Calculated properties

Crystal, Space group, Theory, Result
CaMn2Ge2, I4/mmm, r2SCAN meta-GGA, unit cell volume (Z = 2) 189.1 Å³
SrGeO₃, "Pm3̄m, cubic", r2SCAN meta-GGA, unit cell volume (5 atoms) 55.00 Å³
rock salt PbSe, -, r2SCAN+rVV10, unit cell volume 231.6 Å³; number of formula units Z 4
Cs₂LiScBr₆, "P6̄m2, hexagonal", r2SCAN+rVV10, unit cell volume 647.2 Å³; number of atoms in the cell 20; volume per atom 32.36 Å³
AlB2-type HfB₂, -, DFT (PBE), unit cell volume (Z = 1) 29.91 Å³
Ba₃In₂TeO₉, "P3̄m1, trigonal", r2SCAN meta-GGA, unit cell volume 217.8 Å³; number of atoms in the cell 15
Ga₅AlSb₆, "Cm, monoclinic", PET-MAD-S 1.6 (machine-learned potential), unit cell volume (24 atoms) 696.4 Å³; volume per atom 29.02 Å³
BiCl₃, "P6₃/m, hexagonal", PET-MAD-S 1.6 (machine-learned potential), unit cell volume (8 atoms) 207.6 Å³
CdSnSeTe, P4/mmm, DFT (PBEsol), unit cell volume (Z = 1) 105.8 Å³
CaLu₂O₄, "R3m, rhombohedral", r2SCAN meta-GGA, unit cell volume (hexagonal axes) 287.1 Å³; number of atoms in the cell 21
Fe₂AlB₂, "Cmmm, orthorhombic", DFT (PBE), unit cell volume 91.61 Å³; number of atoms in the cell 10
La2Cu2Ga, P4/mbm, DFT (PBEsol), unit cell volume (Z = 2) 219.4 Å³
SrB₄S₇, "Pmn2₁, orthorhombic", HSE06 hybrid DFT, unit cell volume (Z = 2) 384.7 Å³
ScNiIr₂B, "P4/mbm, tetragonal", r2SCAN meta-GGA, unit cell volume 252.2 Å³; number of atoms in the cell 20
CaSnTeO₆, "P312, trigonal", optPBE-vdW, unit cell volume (9 atoms) 125.3 Å³
Cs2PdTeO6, P-3m1, r2SCAN meta-GGA, unit cell volume 192.2 Å³; number of formula units Z 1; volume per atom 19.22 Å³
V₂S₃, "R3̄c, rhombohedral", DFT (PBEsol), unit cell volume (hexagonal axes) 448.5 Å³; number of formula units Z 6
LaScB₂Se₆, "R3̄, rhombohedral", r2SCAN meta-GGA, "unit cell volume (hexagonal axes, 30 atoms) 765.8 Å³"
C₄H₈N₁₀O₈, "P1̄, triclinic", DFT-LDA, unit cell volume 270.0 Å³; number of formula units Z 1
MgCdHg₂Te₄, "I4̄2m, tetragonal", PET-MAD-S 1.6+D3(BJ) (machine-learned potential), unit cell volume 549.4 Å³; number of formula units Z 2; volume per atom 34.34 Å³
Cs₃H₂F, "Cmmm, orthorhombic", DFT (PBEsol), unit cell volume 688.3 Å³; number of formula units Z 4
VWGe₂Si₂, "P4mm, tetragonal", revTPSS, unit cell volume (6 atoms) 82.36 Å³; volume per atom 13.73 Å³
CsNO2, Imm2, r2SCAN+D3(BJ), unit cell volume (Z = 2) 200.2 Å³; volume per atom 25.02 Å³
ordered CuIn₀.₅Al₀.₅TeSe, "P1, triclinic", HISS, unit cell volume (8 atoms) 206.6 Å³